Formula, Space group, Theory, Result
FeGa5Lu, "P4/mmm, no. 123", GGA-PBEsol, unit-cell volume (7 atoms) 113.4 Å³
Co3CuMgY, "R3m, no. 160", r2SCAN meta-GGA, unit cell volume (hexagonal axes) 263.5 Å³; number of atoms in the cell 18; volume per atom 14.64 Å³
PdPrSb, "F-43m, no. 216", r2SCAN meta-GGA, unit cell volume (Z = 4) 309.0 Å³; volume per atom 25.75 Å³
Y2GaInN4, Cm, GGA-PBE, unit cell volume 215.9 Å³; number of atoms in the cell 16
S2Se2Zr5, "C2/m, no. 12", GGA-PBEsol, conventional cell volume (Z = 2) 370.1 Å³; volume per atom 20.56 Å³
AgO3W, "Pm-3m, no. 221", GGA-PBEsol, conventional cell volume 58.62 Å³; number of atoms in the cell 5
niobium dioxide bromide (NbO2Br), "Pnma, no. 62", r²SCAN+rVV10, volume of the conventional unit cell 276.8 Å³; number of atoms in the cell 16
wurtzite SiGe, P63mc, r²SCANh, unit-cell volume 84.59 Å³; number of formula units Z 2